| Crystal | Symmetry | Functional | Result |
|---|---|---|---|
| FeSi-type RuSi | - | r2SCAN meta-GGA | weighted surface energy of the Wulff shape 2.347 J/m^2; Wulff shape flatness 1; elongation of the crystal's equilibrium form 1; energy of formation for a particle 5 nanometres in size -0.419 eV per atom |
| Cs2MgSnSe4 | I-42m | r2SCAN+rVV10 | weighted surface energy of the Wulff shape 0.33 J/m^2; surface area fraction of the dominant form on the equilibrium crystal shape 52 %; Wulff shape flatness 1; elongation of the crystal's equilibrium form 1.87; sphericity of the Wulff shape 0.87; energy of formation for a particle 5 nanometres in size -1.099 eV per atom |